DFT results

Q: What does hybrid DFT (HSE06) give for tetragonal Al2InY (space group P4/mmm)?
A: The volume of the unit cell (Z = 1) is 83.40 Å³.

Q: What does DFT (r2SCAN) give for Hf3N2 (space group P-3m1)?
A: The unit-cell volume (Z = 1) is 69.10 Å³.